At the r2SCAN+rVV10 level, ScNbO4(010) with a ZnO2H2(001) overlayer shows an interfacial work of separation of 1.47 J m-2, a d_min (film–substrate) of 1.99 angstrom and an interfacial dipole energy of 0.60 eV. At the r2SCAN+rVV10 level, Nd2O2Se(0001) with a Rb2S(111) overlayer shows an interfacial work of separation of 0.26 J m-2, a d_min (film–substrate) of 2.91 angstrom and an interfacial dipole energy of -1.42 eV. According to r2SCAN+rVV10, SiC(110) (F-43m) with a cubic CdSe(110) overlayer has an interfacial work of separation of 1.35 J m-2, a d_min (film–substrate) of 2.23 angstrom and an interfacial dipole energy of -0.497 eV. According to r2SCAN+rVV10, MoSe2(0001) with a NaCl(100) overlayer has an interfacial work of separation of 0.239 J m-2, a d_min (film–substrate) of 3.62 angstrom and an interfacial dipole energy of -0.0780 eV. At the r2SCAN+rVV10 level, CuCl(110) with a monoclinic MoO2(10-1) overlayer (remark: this method failed a lab check: work of separation) shows an interfacial work of separation of 0.236 J m-2. At the r2SCAN+rVV10 level, AlGaAs2(100) [zincblende (110)] with an InGaAs2(100) [zincblende (110)] overlayer shows an interfacial work of separation of 1.77 J m-2, a d_min (film–substrate) of 2.43 angstrom and an interfacial dipole energy of 0.117 eV. At the r2SCAN+rVV10 level, CuInSe2(101) with a NaCl(100) overlayer, lattice match 3 shows an interfacial work of separation of 0.176 J m-2, a d_min (film–substrate) of 2.64 angstrom and an interfacial dipole energy of -0.621 eV. According to r2SCAN+rVV10, ScAl3N4(010) [wurtzite (11-20)] with a TaO2(100) overlayer (remark: this method failed a lab check: work of separation) has an interfacial work of separation of 2.64 J m-2. At the r2SCAN+rVV10 level, SmSF(001) with a SnF4(001) overlayer, lattice match 2 shows an interfacial work of separation of 0.694 J m-2, a d_min (film–substrate) of 2.21 angstrom and an interfacial dipole energy of 1.83 eV. According to r2SCAN+rVV10, Ba2SnO4(001) with a ZrSiO4(110) overlayer has an interfacial work of separation of 0.632 J m-2, a d_min (film–substrate) of 1.86 angstrom and an interfacial dipole energy of 3.05 eV. According to r2SCAN+rVV10, TeO2(100) with a TiGa3(101) overlayer (remark: this method failed a lab check: work of separation) has an interfacial work of separation of 2.53 J m-2. According to r2SCAN+rVV10, HfS2(0001) with a rhombohedral Al2O3(0001) overlayer has an interfacial work of separation of 0.420 J m-2, a d_min (film–substrate) of 2.64 angstrom and an interfacial dipole energy of 0.372 eV. According to r2SCAN+rVV10, AgTaF6(102) with a CoAl(110) overlayer (remark: this method failed a lab check: work of separation) has an interfacial work of separation of 1.08 J m-2. At the r2SCAN+rVV10 level, TiC(100) with a Sc3InN(100) overlayer shows an interfacial work of separation of 3.94 J m-2, a d_min (film–substrate) of 2.22 angstrom and a work function difference (Sc3InN minus TiC) of -1.29 eV. At the r2SCAN+rVV10 level, rhombohedral Al2O3(01-12) with an YAlO3(110) overlayer shows an interfacial work of separation of 2.35 J m-2, a d_min (film–substrate) of 1.77 angstrom and an interfacial dipole energy of -0.839 eV. According to r2SCAN+rVV10, Ag(111) in contact with PdSi(011) has an interfacial work of separation of 2.19 J m-2, a work of adhesion Wad (at most 2γ_metal) of 2.19 J m-2, a Young's contact angle of 40 degrees and an equilibrium interfacial distance d0 of 1.89 angstrom. According to r2SCAN+rVV10, cubic GeTe(110) with a Ge3N4(10-10) overlayer has an interfacial work of separation of 1.65 J m-2, a d_min (film–substrate) of 1.83 angstrom and an interfacial dipole energy of 0.28 eV. At the r2SCAN+rVV10 level, SnO2(100) with a TbTe(100) overlayer (remark: this method failed a lab check: work of separation) shows an interfacial work of separation of 2.69 J m-2. At the r2SCAN+rVV10 level, LaZn5(10-10) with a ThP(100) overlayer shows an interfacial work of separation of 1.86 J m-2, a d_min (film–substrate) of 2.34 angstrom and a work function difference (ThP minus LaZn5) of -1.27 eV. According to r2SCAN+rVV10, P21/m PbTi3O7(001) on P63/m Si3N4(0001) has an interfacial work of separation of 2.71 J m-2, a d_min (film–substrate) of 1.65 angstrom and an interfacial dipole energy of -1.19 eV. At the r2SCAN+rVV10 level, monoclinic Ga2O3(100) with a Sr3P4(110) overlayer shows an interfacial work of separation of 0.721 J m-2, a d_min (film–substrate) of 2.34 angstrom and an interfacial dipole energy of -0.527 eV. According to r2SCAN+rVV10, Ge2Sb2Te5(0001) with a Sb2Te3(0001) overlayer has an interfacial work of separation of 0.339 J m-2, a d_min (film–substrate) of 3.89 angstrom and an interfacial dipole energy of 0.0154 eV. At the r2SCAN+rVV10 level, InGaP2(100) [zincblende (110)] with an InN(11-20) overlayer shows an interfacial work of separation of 1.44 J m-2, a d_min (film–substrate) of 1.73 angstrom and an interfacial dipole energy of -0.39 eV. According to r2SCAN+rVV10, BaCu4S3(011) with a GeSe(100) overlayer has an interfacial work of separation of 0.50 J m-2, a d_min (film–substrate) of 2.38 angstrom and an interfacial dipole energy of -0.10 eV. According to r2SCAN+rVV10, Au(111) on ZrO2(101) (tetragonal zirconia structure) (remark: this method failed a lab check: a work of adhesion's change between two substrates) has an interfacial work of separation of 0.63 J m-2 and a work of adhesion Wad (at most 2γ_metal) of 0.63 J m-2. According to r2SCAN+rVV10, hexagonal MoTe2(0001) with a Hf2N2S(0001) overlayer has an interfacial work of separation of 0.57 J m-2, a d_min (film–substrate) of 3.24 angstrom and an interfacial dipole energy of 0.84 eV. At the r2SCAN+rVV10 level, MoSi2(101) with a VNi3(101) overlayer, lattice match 3 shows an interfacial work of separation of 4.62 J m-2, a d_min (film–substrate) of 2.14 angstrom and a work function difference (VNi3 minus MoSi2) of -0.491 eV. At the r2SCAN+rVV10 level, Fm-3m SrF2(111) on F-43m BeSe(110) shows an interfacial work of separation of 0.92 J m-2, a d_min (film–substrate) of 1.53 angstrom and an interfacial dipole energy of -1.87 eV. At the r2SCAN+rVV10 level, I41/amd Mo2N(101) on P63mc GaN(11-20) (remark: this method failed a lab check: work of separation) shows an interfacial work of separation of 3.40 J m-2. According to r2SCAN+rVV10, CaAgP(10-10) with a Pd(111) overlayer (remark: this method failed a lab check: work of separation) has an interfacial work of separation of 2.90 J m-2. At the r2SCAN+rVV10 level, LiPb(10-11) with a rock-salt NbN(100) overlayer shows an interfacial work of separation of 1.24 J m-2, a d_min (film–substrate) of 1.89 angstrom and a work function difference (NbN minus LiPb) of 0.0805 eV. According to r2SCAN+rVV10, Sb(0001) in contact with C54-structured TiSi2(001) has an interfacial work of separation of 0.94 J m-2, a Young's contact angle of 0 degrees and an equilibrium interfacial distance d0 of 2.45 angstrom.